DFT results

compound & space group & method & remark & B/G ratio & longitudinal sound velocity [km s⁻¹] & transverse speed of sound [km s⁻¹] & mean acoustic wave velocity [km s⁻¹] & T$_{Debye}$ [K] & minimum lattice thermal conductivity [W m⁻¹ K⁻¹] \\
\hline
BaRuOF$_{4}$ & Pbcm & DFT (r2SCAN) & - & 2.18 & 4.22 & 2.25 & 2.51 & 310 & 0.83 \\
Ag₂CuSSe₃Sn & Cm & r2SCAN+rVV10 & metallic, and in good metals electrons carry most of the heat & 4.38 & 3.74 & 1.57 & 1.77 & 183 & 0.46 \\
wadeite-type K$_{2}$TiSi$_{3}$O$_{9}$ & - & DFT (r2SCAN) & - & 1.65 & 6.96 & 4.03 & 4.47 & 563 & 1.5 \\
La$_{2}$RhAu$_{3}$Al$_{4}$ & P$\bar{4}$m2 & DFT (r2SCAN) & metallic, and in good metals electrons carry most of the heat & 2.99 & 4.17 & 2.01 & 2.26 & 246 & 0.61 \\
TiCoRhPt & Pmmm & DFT (r2SCAN) & metallic, and in good metals electrons carry most of the heat & 1.94 & 5.53 & 3.05 & 3.40 & 423 & 1.1 \\
La3RhIr & C2/m & DFT (r2SCAN) & metallic, and in good metals electrons carry most of the heat & 3.19 & 3.18 & 1.49 & 1.68 & 161 & 0.36 \\
TaVMo$_{6}$ & Cmmm & DFT (r2SCAN) & metallic, and in good metals electrons carry most of the heat & 2.28 & 6.15 & 3.23 & 3.62 & 431 & 1.1 \\
K$_{3}$SiTe$_{3}$ & C2/m & r2SCAN+rVV10 & - & 1.67 & 3.04 & 1.76 & 1.95 & 175 & 0.33 \\
YPtF7 & P21/c & DFT (r2SCAN) & - & 1.75 & 4.27 & 2.43 & 2.70 & 334 & 0.88 \\
Ba$_{3}$PdIn$_{3}$ & C2/m & DFT (r2SCAN) & metallic, and in good metals electrons carry most of the heat & 2.66 & 2.66 & 1.33 & 1.49 & 135 & 0.27 \\
Tl9CeTe6 & I4/m & r2SCAN+rVV10 & - & 1.97 & 2.43 & 1.34 & 1.49 & 139 & 0.28 \\
VAlGe & P4/nmm & DFT (r2SCAN) & metallic, and in good metals electrons carry most of the heat & 2.05 & 6.32 & 3.44 & 3.84 & 460 & 1.2 \\